1. Sr2Ga3Si (Fmmm): r2SCAN meta-GGA imaginary part of the interband dielectric function at 0.5 eV 21, imaginary part of the interband dielectric function at 0.75 eV 6.5, imaginary part of the interband dielectric function at 1 eV 4.9, imaginary part of the interband dielectric function at 1.25 eV 5.4, imaginary part of the interband dielectric function at 1.5 eV 11, imaginary part of the interband dielectric function at 2 eV 19
2. Sc4Sb3P (Cmmm): r2SCAN meta-GGA imaginary part of the interband dielectric function at 3 eV 17, imaginary part of the interband dielectric function at 5 eV 7.7
3. Ag2InSn (P4/mmm): r2SCAN meta-GGA imaginary part of the interband dielectric function at 3 eV 11, imaginary part of the interband dielectric function at 5 eV 3.3
4. Ca2In3Ga2 (C2/m): r2SCAN meta-GGA imaginary part of the interband dielectric function at 3 eV 11, imaginary part of the interband dielectric function at 5 eV 4.6
5. La5Ge2P2 (Cmce): r²SCAN+rVV10 imaginary part of the interband dielectric function at 0.5 eV 46, imaginary part of the interband dielectric function at 0.75 eV 24, imaginary part of the interband dielectric function at 1 eV 16, imaginary part of the interband dielectric function at 1.25 eV 14, imaginary part of the interband dielectric function at 1.5 eV 12, imaginary part of the interband dielectric function at 2 eV 12
6. SrPt2GeSi (P4/nmm): r2SCAN meta-GGA imaginary part of the interband dielectric function at 0.5 eV 54, imaginary part of the interband dielectric function at 0.75 eV 47, imaginary part of the interband dielectric function at 1 eV 31, imaginary part of the interband dielectric function at 1.25 eV 29, imaginary part of the interband dielectric function at 1.5 eV 20, imaginary part of the interband dielectric function at 2 eV 12
7. β-brass (CuZn) (Pm-3m): r2SCAN meta-GGA imaginary part of the interband dielectric function at 0.5 eV 0.12, imaginary part of the interband dielectric function at 0.75 eV 0.05, imaginary part of the interband dielectric function at 1 eV 0.03, imaginary part of the interband dielectric function at 1.25 eV 0.02, imaginary part of the interband dielectric function at 1.5 eV 0.02, imaginary part of the interband dielectric function at 2 eV 0.02
8. Sr3Pd4Bi4 (Immm): r²SCAN+rVV10 imaginary part of the interband dielectric function at 3 eV 9.8, imaginary part of the interband dielectric function at 5 eV 6.0
9. Y6P2Te3Se (C2/m): r²SCAN+rVV10 imaginary part of the interband dielectric function at 3 eV 4.5, imaginary part of the interband dielectric function at 5 eV 9.3
10. HfCuP2 (P4/nmm): r2SCAN meta-GGA imaginary part of the interband dielectric function at 3 eV 16, imaginary part of the interband dielectric function at 5 eV 11
11. CaMg2Ga2 (I4/mmm): r2SCAN meta-GGA imaginary part of the interband dielectric function at 3 eV 14, imaginary part of the interband dielectric function at 5 eV 4.7
12. PdSnSe2 (Pmn2_1): r2SCAN meta-GGA imaginary part of the interband dielectric function at 0.5 eV 14, imaginary part of the interband dielectric function at 0.75 eV 17, imaginary part of the interband dielectric function at 1 eV 29, imaginary part of the interband dielectric function at 1.25 eV 28, imaginary part of the interband dielectric function at 1.5 eV 19, imaginary part of the interband dielectric function at 2 eV 19
13. Ba3Zn8In3 (Immm): r2SCAN meta-GGA imaginary part of the interband dielectric function at 0.5 eV 84, imaginary part of the interband dielectric function at 0.75 eV 61, imaginary part of the interband dielectric function at 1 eV 45, imaginary part of the interband dielectric function at 1.25 eV 39, imaginary part of the interband dielectric function at 1.5 eV 33, imaginary part of the interband dielectric function at 2 eV 20
14. Ba3Pd4Zn2In2 (P-3m1): r2SCAN meta-GGA imaginary part of the interband dielectric function at 3 eV 7.9, imaginary part of the interband dielectric function at 5 eV 2.5
15. AcPtSn2 (Cmcm): r2SCAN meta-GGA imaginary part of the interband dielectric function at 0.5 eV 38, imaginary part of the interband dielectric function at 0.75 eV 36, imaginary part of the interband dielectric function at 1 eV 24, imaginary part of the interband dielectric function at 1.25 eV 19, imaginary part of the interband dielectric function at 1.5 eV 18, imaginary part of the interband dielectric function at 2 eV 17
16. HfZrSbP (P6_3mc): r2SCAN meta-GGA imaginary part of the interband dielectric function at 0.5 eV 56, imaginary part of the interband dielectric function at 0.75 eV 42, imaginary part of the interband dielectric function at 1 eV 33, imaginary part of the interband dielectric function at 1.25 eV 28, imaginary part of the interband dielectric function at 1.5 eV 23, imaginary part of the interband dielectric function at 2 eV 14